Simulation summary

Fe$_{5}$RhAl$_{6}$ in #65 was studied in DFT (r2SCAN), where its cell volume equals 304.3 Å³ and its number of formula units Z equals 2. Within DFT-PBEsol, Zr$_{6}$PtSb$_{2}$ in #189 is found to have a unit-cell volume (Z = 1) of 192.0 Å³ and a volume per atom of 21.34 Å³. Nb11Os in Immm was studied in DFT (r2SCAN), where its unit cell volume (Z = 2) equals 421.4 Å³ and its volume per atom equals 17.56 Å³. FeCuB2 in Imm2 was studied in HISS (remark: doubtful: a missing or small moment may come from starting with too little spin, or none), where its conventional cell volume equals 70.46 Å³ and its number of formula units Z equals 2.